At the PBE level, CeTa3 in Pm-3m, no. 221 shows a magnetic moment per formula unit of 0.00 μB.
At the PBEsol level, AgEuFSe in P4/nmm, no. 129 shows a magnetic moment per formula unit of 6.96 μB.
At the r2SCAN level, AsGa2Sr5 in I4/mcm, no. 140 shows a magnetic moment per formula unit of 2.29 μB.
According to r2SCAN, Fe3LaO4 in Pm-3n, no. 223 (remark: another spin order may be lower) has a magnetic moment per formula unit of 11.00 μB.